Calculated properties

[r²SCAN] MoY2O6 in I4_1/acd, #142, T/K = 300: frequency ω at which the normalized cumulative κ_L of 100 nm grains reaches 50% = 171 cm^-1, frequency ω at which the normalized cumulative κ_L of 100 nm grains reaches 90% = 505 cm^-1
[HSE06] Cs2CaSiO4 in Pca21: calculated bandgap = 5.44 eV
[r²SCAN] a-La21.3Si16.7O55.2N6.8 (remark: a learned potential made the glass): formation energy per atom = -3.189 eV atom⁻¹
[r²SCAN] δ′-niobium nitride in P6_3/mmc, #194, (20-23) surface plane: surface energy σ = 2.66 J m⁻²
[r2SCAN and r2SCAN+rVV10] Al2AuAgTe4 in I-42m, #121 (remark: signs depend on the cell's orientation): ionic contribution to the electro-optic coefficient r41 = 1.70 pm/V, ionic contribution to the electro-optic coefficient r63 = 0.88 pm/V
[HSE06] PtCu2Fe in P4/mmm, #123 (remark: doubtful: the cell and its end members may not have kept one structure): ΔE_mix vs. Pm-3m Fe3Pt and Pm-3m Cu3Pt = 6.175 meV atom⁻¹
[HSE06] SrBaCsFrF6 in F-43m, #216: calculated bandgap = 7.58 eV
[phonons alone in r2SCAN, at 300 K] Cu2YCa2Si2S in P2_1/m, #11: electronic mean free path ℓ at room temperature from r²SCAN, with any spin–orbit coupling correction included = 5.1 nm, intrinsic (phonon-limited) resistivity ρ_e-ph at room temperature (r²SCAN plus SOC correction, if any) = 48.84 μΩ·cm
[r2SCAN+rVV10] Ga(001) on SnO(001) (remark: this method failed a lab check: work of separation): separation work = 0.36 J m⁻²
[two-component LDA] palladium cobaltate delafossite, vacancy: Pd: positron lifetime in the defect-free lattice = 119 ps, fraction of the positron density within 2 Å of the Pd vacancy = 72 %
[r²SCAN] Hf6BSb2 in P-62m, #189: density of states at the Fermi level = 0.27 per eV per atom
[r2SCAN with HSE06 band edges] Sm2O2CN2 in P-3m1, #164, samarium-site terbium, at the allowed chemical potentials that minimize its formation energy: formation energy for E_F in the middle of the band gap = 0.01 eV